First-principles data

Sr0.5Ca0.5TiO3/LaAlO3 grown on BiAlO3(001) was studied in a dielectric-dependent hybrid with spin–orbit coupling, where its hole barrier from the first layer into the second equals 0.185 eV, its calculated first layer's gap equals 3.692 eV and its calculated second layer's gap equals 5.620 eV.

Within HSE06 with spin–orbit coupling, SiGe (Ge content 90.625%)/Hg0.5Zn0.5S0.75Se0.25 grown on Ge(110) is found to have a hole barrier from the first layer into the second of 1.294 eV, a calculated first layer's gap of 0.749 eV and a calculated second layer's gap of 1.360 eV.